Simulation summary

formula  space group  system  method  remark  result  measured
ordered La2Se2.5S0.5  Immm, no. 71  -  r2SCAN+rVV10  -  me* 0.50 m_0  -
ZnBa2Se2F2  P-4m2, no. 115  -  r2SCAN shifted to the HSE06 gap  -  long-wavelength refractive index 2.15; high-frequency dielectric constant 4.62; refractive index at 589 nm 2.25; optical birefringence (λ → ∞) 0.094; birefringence at a wavelength of 589 nm 0.121; Vd 14  -
WSi4C5  R3m, no. 160  Sn_Si defect (site 4 of 4), 1 of 16 replaced  r²SCAN  -  length of lattice vector a 3.113 Å; lattice parameter c 39.71 Å; avg. dopant–NN distance (4 neighbors) 2.093 Å; relative change in volume per atom 2.166 %  -
Ba2N  R-3m  -  optB86b-vdW  -  energy barrier for interlayer sliding 0.28 meV/Å²; sliding barrier ΔE_slide (larger value if there are two inequivalent gaps) 0.28 meV/Å²  -
In4Rh2La  Pnma, no. 62  -  r²SCAN  -  V/N 21.6 Å^3/atom  -
RuCu2Te3  Pmn2_1, no. 31  -  r2SCAN+rVV10  -  magnetic moment 0.00 Bohr magnetons per atom  -
MoTaO4  Cmmm, no. 65  -  HSE06  -  calculated min. direct gap 1.33 eV  -
LaCrSbO6  Cc  -  r2SCAN+U  -  average on-site harmonic force constant for lanthanum 138 N/m; average on-site harmonic force constant for chromium 433 N/m; average on-site harmonic force constant for antimony 589 N/m; average on-site harmonic force constant for oxygen 215 N/m  -
Au15Ag40Pt  P1, no. 1  -  r²SCAN  -  E_f -0.05 eV per atom  -
ordered ScIn0.5Al0.5  Pmmm, no. 47  -  r²SCAN  -  B0 77 GPa  -
Sn3ZnLa5  P6_3/mcm, no. 193  -  r²SCAN  -  worst-axis ρ0λ 66.3 ×10⁻¹⁶ Ω m²; spin polarisation of the current 54 %  -
In2BP3O12  P6_3/m, no. 176  -  optB88-vdW  -  calculated electronic band gap 3.96 eV  -
HfMg2O4  C2/m, no. 12  -  HSE06+BSE  -  EB of the lowest-lying direct exciton 0.589 eV; excitation energy of the lowest-lying bright excitonic state 4.926 eV; refractive index n at 589 nm with electron-hole interaction 1.896  -
AlMg2Ca2ON3  P3m1, no. 156  temperature: 300, grain: 20  Boltzmann equation in PET-MAD, on a structure that the potential relaxed and DFT didn't  -  off-diagonal share of the lattice thermal conductivity at 300 K in an MLIP-based BTE calculation 4.68 %; τ_4ph⁻¹/τ_tot⁻¹ for heat-carrying phonons at T = 300 K (machine-learned potential, Boltzmann equation) 6.3 %; MFP below which phonons contribute 50% of κ_lat at 300 K (ML potential, BTE) 20.0 nm; lattice thermal conductivity κa at 300 K (Boltzmann transport, ML potential) 9.69 W/(m·K); lattice thermal conductivity κb at 300 K from BTE calculations with an ML potential 9.69 W/(m·K); phonon thermal conductivity along the c axis at 300 K from the BTE with an ML potential 8.45 W/(m·K)  -
AlGa2Au6  P-62m, no. 189  -  r²SCAN  -  average Bader charge of Au -0.58 e; average Bader charge of Ga 0.72 e; average Bader charge of Al 2.02 e  -
Al3ZnSc3Ge2  P-62m, no. 189  -  r²SCAN  -  plasma energy ħω_p 3.17 eV; vF,rms 3.72 ×10⁵ m/s; ρλ 19.5 ×10⁻¹⁶ Ω m²; smallest intraband plasma frequency 2.87 eV; largest principal plasma frequency 3.31 eV; ρ × λ (best axis) 18.4 ×10⁻¹⁶ Ω m²  -
MgSe  R3m  -0.8% uniaxial strain along [1-100]  r²SCAN  -  lowest zone-center optical phonon frequency (negative if imaginary) 52.05 cm-1; mean κ_lat (T = 300 K) 20.61 W/(m·K); κph(300 K) perpendicular to the c axis 21.15 W/(m·K); c-axis κ_lat at 300 K 19.55 W/(m·K); κl,avg (300 K, no isotope scattering) 22.73 W/(m·K)  -
ZnK2PH  P2_1/m, no. 11  -  r²SCAN  -  electric field gradient Vzz at Zn 15.8 ×10²¹ V/m²; zinc electric field gradient (EFG) asymmetry parameter 0.37; Zn quadrupolar coupling magnitude 46.6 MHz; highest ν_NQR(Zn) 13.6 MHz; electric field gradient Vzz at P 2.27 ×10²¹ V/m²; phosphorus electric field gradient (EFG) asymmetry parameter 0.54  -
monoclinic VTe2  C2/m, no. 12  (10-1) surface plane, Te termination above V  r2SCAN+rVV10  -  surface relaxation Δz of the outer Te atoms (relative to the slab center, outward positive) -0.07 Å  -
ScY2  Cm, no. 8  -  r²SCAN  -  B0 44 GPa  -
ordered Mg0.5Zn0.5S  Pmn2_1, no. 31  (010) surface plane  r2SCAN+rVV10  about 0.4 eV less on a face of like energy  surface semi-local DFT electron affinity (EA) 3.57 eV; VBM depth below vacuum (semi-local functional) 6.84 eV  -
SnGa3Pd4Sr2  P-4m2, no. 115  -  r²SCAN  -  5s orbital population per Sn atom (occupied states) 1.4; mean energy of the filled tin 5s states measured from the Fermi level -7.53 eV; 5p orbital population per Sn atom (occupied states) 2.8; mean energy of the filled tin 5p states measured from the Fermi level -2.92 eV  -
RuTlF6  R-3m, no. 166  -  r²SCAN  -  m* of holes parallel to the (001) plane 2.6 m_0; c-axis hole effective mass 1.6 m_0  -
Zr5SiBi3  P6_3/mcm, no. 193  -  r²SCAN  -  mean atoms-in-molecules (AIM) basin volume for Zr 17.0 Å³; mean atoms-in-molecules (AIM) basin volume for Si 21.8 Å³; mean atoms-in-molecules (AIM) basin volume for Bi 30.8 Å³  -
GeS2  Ibam  at 300 K  r2SCAN+rVV10  -  phonon frequency below which 50% of the heat is carried for a grain size of 100 nm 102 cm-1; phonon frequency below which 90% of the heat is carried for a grain size of 100 nm 236 cm-1  -
Tl3B12H12Cl  R-3m, no. 166  -  r2SCAN shifted to the HSE06 gap+SOC  -  E_onset (direct absorption, α = 1/μm) 4.50 eV; calculated excess of the optical onset over the energy gap 0.03 eV; E_onset (direct absorption, α = 10/μm) 4.63 eV; absorption coefficient at 589 nm from direct transitions 0.00 per μm; photovoltaic efficiency limit of a 0.5 μm film from direct optical transitions 0.0 %  -
C6H12N5NaO5  P-1, no. 2  -  r2SCAN+rVV10  -  elastic stiffness C24 1.5 GPa; elastic stiffness C25 0.3 GPa; elastic stiffness C26 1.1 GPa; elastic stiffness C34 -8.4 GPa; elastic stiffness C35 -12.1 GPa; elastic stiffness C36 1.2 GPa  -
Ni4Pt3Mn  P4/mmm, no. 123  -  PBEsol+DMFT  not the ground state  largest long-lived d-shell local moment in the paramagnetic state 3.466 μB; maximum equal-time d-shell moment 3.638 μB  -
Hg3MgS2Se2  R3m, no. 160  -  MACE-MPA-0 (machine-learned potential)  -  E_f -0.46 eV per atom  -
rock-salt GaN  -  uniaxial strain ∥ [001]: -2%  sX-LDA  -  calculated min. direct gap 3.634 eV  unstrained GaN (2H, P63mc): band gap = 3.4 eV
Tl3OAt  P6_3/mmc, no. 194  -  r2SCAN+rVV10  -  energy above the convex hull 0.0 meV per atom; volumetric mass density 9.54 g/cc; spin-orbit-corrected formation energy per atom -0.552 eV per atom  -
defect chalcopyrite ZnGa2Te4  I-4  temperature: 300, grain: 20  Boltzmann equation in PET-MAD, on a structure that the potential relaxed and DFT didn't  -  average κL at 300 K (MLIP, BTE) 6.13 W/(m·K); phonon thermal conductivity in the direction of highest conductivity at 300 K from Boltzmann transport calculations with an ML potential 6.80 W/(m·K); lowest principal lattice thermal conductivity (LTC) at 300 K from a phonon BTE calculation with a machine learning potential (MLP) 5.79 W/(m·K); κL anisotropy (max/min) at 300 K from the phonon BTE with an ML potential 1.17; isotopically pure mean κL at 300 K (MLIP, BTE) 6.30 W/(m·K); mean frequency-normalised phonon linewidth at 300 K from MLIP-based Boltzmann transport 0.80 %  -